crystal, symmetry, method, remark, result
K3HBrCl, P2_1/m, r²SCAN+rVV10, -, energy above the convex hull 23 meV atom⁻¹; E_coh 2.82 eV per atom; calculated density 2.20 g/cm3
Tl2CeNdS4, P2/m, r²SCAN+rVV10 shifted to the HSE06 gap, -, static refractive index n(0) 2.39; optical permittivity ε_opt 5.72; real part of the complex refractive index at 589 nm 2.50; Δn(λ → ∞) 0.010; optical birefringence at 589 nm 0.007; optical absorption edge at 1 μm⁻¹ (direct transitions only) 2.69 eV
Bi2Cu5B4O14, P-1, DFT-r2SCAN, -, electron effective mass 15.00 m₀
C12H15Cl2NO2S, Cc, r²SCAN+rVV10, -, electric field gradient Vzz at N -10.1 ×10²¹ V/m²; asymmetry parameter η of the N EFG tensor 0.39; magnitude of e²qQ/h at the N site 4.99 MHz; highest NQR transition frequency for N 4.23 MHz; electric field gradient Vzz at S 2.26 ×10²¹ V/m²; asymmetry parameter η of the S EFG tensor 0.61
CaAuZn2Pb, I4mm, DFT-HSE06, -, calculated bandgap 0.00 eV
Mn2AuGa, P4/mmm, DFT-r2SCAN, -, density of electronic states at εF 0.36 per eV per atom
"melt-quenched amorphous Se-Te-As (30 at.% Te and 10 at.% As, balance Se)", -, r²SCAN+rVV10, a learned potential made the glass; this method failed its lab check; its conductivities tend to be low, diffuson thermal conductivity (Allen-Feldman) at 300 K 0.136 W m⁻¹ K⁻¹; thermal diffusivity (300 K) 0.109 mm²/s
CaAg2Te2, P-3m1, r²SCAN+rVV10, -, average on-site force constant of Ag 35 N/m; average on-site force constant of Ca 58 N/m; average on-site force constant of Te 89 N/m